{"formula": "silver in copper", "xc": "r²SCAN", "dγ_SF/dc [mJ/m² per at.%]": -1.001, "stacking-fault formation energy per unit area in the pure metal [mJ/m²]": 51.074, "solute relaxation volume [Å3]": 6.206}